Simulation summary

LaFeO₄ (I4₁/amd)
functional: r2SCAN+U
oxygen electric field gradient (V_zz): 9.18 ×10²¹ V/m²
EFG asymmetry parameter η at the O site: 0.36
abs(C_Q) for O: 5.68 MHz
maximum oxygen nuclear quadrupole resonance (NQR) frequency: 1.66 MHz

Li3Sc3USe8 (R-3m)
functional: r2SCAN meta-GGA
lithium electric field gradient (V_zz): 0.017 ×10²¹ V/m²
EFG asymmetry parameter η at the Li site: 0.79
abs(C_Q) for Li: 0.016 MHz
maximum lithium nuclear quadrupole resonance (NQR) frequency: 0.009 MHz
scandium electric field gradient (V_zz): 0.56 ×10²¹ V/m²
EFG asymmetry parameter η at the Sc site: 0.53

Nb₂Co₃Ga (P6₃/mmc)
functional: r2SCAN meta-GGA
niobium electric field gradient (V_zz): -3.63 ×10²¹ V/m²
EFG asymmetry parameter η at the Nb site: 0.00
abs(C_Q) for Nb: 28.1 MHz
maximum niobium nuclear quadrupole resonance (NQR) frequency: 4.68 MHz
cobalt electric field gradient (V_zz): -2.29 ×10²¹ V/m²
EFG asymmetry parameter η at the Co site: 0.11

Ca₂AuSn (P4/mmm)
functional: r2SCAN meta-GGA
calcium electric field gradient (V_zz): -1.02 ×10²¹ V/m²
EFG asymmetry parameter η at the Ca site: 0.62
abs(C_Q) for Ca: 1.00 MHz
maximum calcium nuclear quadrupole resonance (NQR) frequency: 0.206 MHz
tin electric field gradient (V_zz): 17.6 ×10²¹ V/m²
EFG asymmetry parameter η at the Sn site: 0.00

zinc hexafluorogermanate (Fm-3m)
functional: r2SCAN meta-GGA
zinc electric field gradient (V_zz): 0.00 ×10²¹ V/m²
germanium electric field gradient (V_zz): 0.00 ×10²¹ V/m²
fluorine electric field gradient (V_zz): 18.1 ×10²¹ V/m²
EFG asymmetry parameter η at the F site: 0.00

LaYUO₆ (P-31c)
functional: r2SCAN meta-GGA
uranium electric field gradient (V_zz): 39.9 ×10²¹ V/m²
EFG asymmetry parameter η at the U site: 0.00
oxygen electric field gradient (V_zz): 1.31 ×10²¹ V/m²
EFG asymmetry parameter η at the O site: 0.43
abs(C_Q) for O: 0.812 MHz
maximum oxygen nuclear quadrupole resonance (NQR) frequency: 0.235 MHz

Ba7AuSb2O2 (I4/mmm)
functional: r2SCAN+rVV10
antimony electric field gradient (V_zz): -6.01 ×10²¹ V/m²
EFG asymmetry parameter η at the Sb site: 0.09
abs(C_Q) for Sb: 78.9 MHz
maximum antimony nuclear quadrupole resonance (NQR) frequency: 23.6 MHz
oxygen electric field gradient (V_zz): 2.65 ×10²¹ V/m²
EFG asymmetry parameter η at the O site: 0.02

SeOCl₂ (P2₁/c)
functional: r2SCAN+rVV10
selenium electric field gradient (V_zz): -33.7 ×10²¹ V/m²
EFG asymmetry parameter η at the Se site: 0.20
oxygen electric field gradient (V_zz): 12.8 ×10²¹ V/m²
EFG asymmetry parameter η at the O site: 0.20
abs(C_Q) for O: 7.92 MHz
maximum oxygen nuclear quadrupole resonance (NQR) frequency: 2.36 MHz

ScRuAuZn (Pmmm)
functional: r2SCAN meta-GGA
scandium electric field gradient (V_zz): 2.15 ×10²¹ V/m²
EFG asymmetry parameter η at the Sc site: 0.13
abs(C_Q) for Sc: 11.4 MHz
maximum scandium nuclear quadrupole resonance (NQR) frequency: 2.45 MHz
ruthenium electric field gradient (V_zz): -8.44 ×10²¹ V/m²

MgZn₂Se₃ (Cc)
functional: r2SCAN meta-GGA
magnesium electric field gradient (V_zz): 0.128 ×10²¹ V/m²
EFG asymmetry parameter η at the Mg site: 0.18
abs(C_Q) for Mg: 0.617 MHz
maximum magnesium nuclear quadrupole resonance (NQR) frequency: 0.184 MHz

Sc₅Bi₃ (P6₃/mcm)
functional: r2SCAN meta-GGA
bismuth electric field gradient (V_zz): 17.7 ×10²¹ V/m²
EFG asymmetry parameter η at the Bi site: 0.36
abs(C_Q) for Bi: 181 MHz
maximum bismuth nuclear quadrupole resonance (NQR) frequency: 29.8 MHz

HoNi₄Cd (F-43m)
functional: r2SCAN meta-GGA
holmium electric field gradient (V_zz): 0.00 ×10²¹ V/m²
nickel electric field gradient (V_zz): -1.75 ×10²¹ V/m²
EFG asymmetry parameter η at the Ni site: 0.00
abs(C_Q) for Ni: 6.84 MHz
maximum nickel nuclear quadrupole resonance (NQR) frequency: 3.42 MHz
cadmium electric field gradient (V_zz): 0.00 ×10²¹ V/m²

Sr₅As₃F (I4/mcm)
functional: r2SCAN+rVV10
fluorine electric field gradient (V_zz): 0.175 ×10²¹ V/m²
EFG asymmetry parameter η at the F site: 0.00

LiAgTcF₆ (P-31c)
functional: r2SCAN meta-GGA
lithium electric field gradient (V_zz): -0.027 ×10²¹ V/m²
EFG asymmetry parameter η at the Li site: 0.00
abs(C_Q) for Li: 0.026 MHz
maximum lithium nuclear quadrupole resonance (NQR) frequency: 0.013 MHz
silver electric field gradient (V_zz): -2.17 ×10²¹ V/m²
EFG asymmetry parameter η at the Ag site: 0.00

ordered In₀.₅Ga₀.₅ (Pmmn)
functional: r2SCAN meta-GGA
indium electric field gradient (V_zz): -3.58 ×10²¹ V/m²
EFG asymmetry parameter η at the In site: 0.39
abs(C_Q) for In: 66.9 MHz
maximum indium nuclear quadrupole resonance (NQR) frequency: 11.0 MHz
gallium electric field gradient (V_zz): -2.11 ×10²¹ V/m²
EFG asymmetry parameter η at the Ga site: 0.10

Sc₃CrGa₃Ge₂ (P-62m)
functional: r2SCAN meta-GGA
scandium electric field gradient (V_zz): -1.04 ×10²¹ V/m²
EFG asymmetry parameter η at the Sc site: 0.39
abs(C_Q) for Sc: 5.54 MHz
maximum scandium nuclear quadrupole resonance (NQR) frequency: 1.17 MHz
chromium electric field gradient (V_zz): -2.08 ×10²¹ V/m²
EFG asymmetry parameter η at the Cr site: 0.05

LiZn₃F₈ (Cm)
functional: r2SCAN meta-GGA
lithium electric field gradient (V_zz): 0.04 ×10²¹ V/m²
EFG asymmetry parameter η at the Li site: 0.67
abs(C_Q) for Li: 0.041 MHz
maximum lithium nuclear quadrupole resonance (NQR) frequency: 0.022 MHz

Sr₂AgIn₄Ga₃ (P-4m2)
functional: r2SCAN meta-GGA
strontium electric field gradient (V_zz): -1.96 ×10²¹ V/m²
EFG asymmetry parameter η at the Sr site: 0.78
abs(C_Q) for Sr: 14.4 MHz
maximum strontium nuclear quadrupole resonance (NQR) frequency: 2.28 MHz
silver electric field gradient (V_zz): -5.40 ×10²¹ V/m²
EFG asymmetry parameter η at the Ag site: 0.00

La₂RuPd₃As₄ (P-4m2)
functional: r2SCAN meta-GGA
lanthanum electric field gradient (V_zz): 1.29 ×10²¹ V/m²
EFG asymmetry parameter η at the La site: 0.12
abs(C_Q) for La: 6.44 MHz
maximum lanthanum nuclear quadrupole resonance (NQR) frequency: 1.38 MHz
ruthenium electric field gradient (V_zz): -6.52 ×10²¹ V/m²
EFG asymmetry parameter η at the Ru site: 0.00

Pd9AuBi2 (P4/mmm)
functional: r2SCAN meta-GGA
bismuth electric field gradient (V_zz): -3.91 ×10²¹ V/m²
EFG asymmetry parameter η at the Bi site: 0.00
abs(C_Q) for Bi: 39.9 MHz
maximum bismuth nuclear quadrupole resonance (NQR) frequency: 6.65 MHz

GdAu₂(SO₄)₄ (C2/m)
functional: r2SCAN meta-GGA
gadolinium electric field gradient (V_zz): 2.58 ×10²¹ V/m²
EFG asymmetry parameter η at the Gd site: 0.65
abs(C_Q) for Gd: 79.2 MHz
maximum gadolinium nuclear quadrupole resonance (NQR) frequency: 42.3 MHz
sulfur electric field gradient (V_zz): 2.76 ×10²¹ V/m²
EFG asymmetry parameter η at the S site: 0.41

Rb₃Cd₂SbO₆ (C2/m)
functional: r2SCAN meta-GGA
cadmium electric field gradient (V_zz): 8.50 ×10²¹ V/m²
EFG asymmetry parameter η at the Cd site: 0.20
antimony electric field gradient (V_zz): 2.52 ×10²¹ V/m²
EFG asymmetry parameter η at the Sb site: 0.06
abs(C_Q) for Sb: 33.0 MHz
maximum antimony nuclear quadrupole resonance (NQR) frequency: 9.91 MHz

NiRh2PtAl4 (R-3m)
functional: r2SCAN meta-GGA
nickel electric field gradient (V_zz): -0.44 ×10²¹ V/m²
EFG asymmetry parameter η at the Ni site: 0.00
abs(C_Q) for Ni: 1.74 MHz
maximum nickel nuclear quadrupole resonance (NQR) frequency: 0.871 MHz
rhodium electric field gradient (V_zz): -0.28 ×10²¹ V/m²
EFG asymmetry parameter η at the Rh site: 0.00

ScRhSi (Pnma)
functional: r2SCAN meta-GGA
silicon electric field gradient (V_zz): 1.93 ×10²¹ V/m²
EFG asymmetry parameter η at the Si site: 0.25

MgAg₅ (Amm2)
functional: r2SCAN meta-GGA
magnesium electric field gradient (V_zz): 0.06 ×10²¹ V/m²
EFG asymmetry parameter η at the Mg site: 0.79
abs(C_Q) for Mg: 0.301 MHz
maximum magnesium nuclear quadrupole resonance (NQR) frequency: 0.083 MHz

MoRhP (Pnma)
functional: r2SCAN meta-GGA
phosphorus electric field gradient (V_zz): -3.13 ×10²¹ V/m²
EFG asymmetry parameter η at the P site: 0.84

ScNiRu₂C (P4/mmm)
functional: r2SCAN meta-GGA
scandium electric field gradient (V_zz): -1.49 ×10²¹ V/m²
EFG asymmetry parameter η at the Sc site: 0.00
abs(C_Q) for Sc: 7.94 MHz
maximum scandium nuclear quadrupole resonance (NQR) frequency: 1.70 MHz
nickel electric field gradient (V_zz): 3.74 ×10²¹ V/m²
EFG asymmetry parameter η at the Ni site: 0.00

SrHfRh2 (P4/mmm)
functional: r2SCAN meta-GGA
strontium electric field gradient (V_zz): -9.50 ×10²¹ V/m²
EFG asymmetry parameter η at the Sr site: 0.00
abs(C_Q) for Sr: 70.1 MHz
maximum strontium nuclear quadrupole resonance (NQR) frequency: 11.7 MHz
hafnium electric field gradient (V_zz): 3.02 ×10²¹ V/m²
EFG asymmetry parameter η at the Hf site: 0.00

Li3NbSe4 (Pmn21)
functional: r2SCAN+rVV10
niobium electric field gradient (V_zz): 1.05 ×10²¹ V/m²
EFG asymmetry parameter η at the Nb site: 0.60
abs(C_Q) for Nb: 8.13 MHz
maximum niobium nuclear quadrupole resonance (NQR) frequency: 1.31 MHz

RbCaBiBr₆ (P312)
functional: r2SCAN+rVV10
rubidium electric field gradient (V_zz): -0.128 ×10²¹ V/m²
EFG asymmetry parameter η at the Rb site: 0.00
abs(C_Q) for Rb: 0.413 MHz
maximum rubidium nuclear quadrupole resonance (NQR) frequency: 0.207 MHz
calcium electric field gradient (V_zz): 0.068 ×10²¹ V/m²
EFG asymmetry parameter η at the Ca site: 0.00

C7H14Cl2N6OS2 (P-1)
functional: r2SCAN+rVV10
oxygen electric field gradient (V_zz): -15.1 ×10²¹ V/m²
EFG asymmetry parameter η at the O site: 0.99
abs(C_Q) for O: 9.35 MHz
maximum oxygen nuclear quadrupole resonance (NQR) frequency: 2.48 MHz

LaZn₃As₃ (R-3)
functional: r2SCAN meta-GGA
lanthanum electric field gradient (V_zz): -0.83 ×10²¹ V/m²
EFG asymmetry parameter η at the La site: 0.00
abs(C_Q) for La: 4.14 MHz
maximum lanthanum nuclear quadrupole resonance (NQR) frequency: 0.887 MHz
zinc electric field gradient (V_zz): 1.16 ×10²¹ V/m²
EFG asymmetry parameter η at the Zn site: 0.75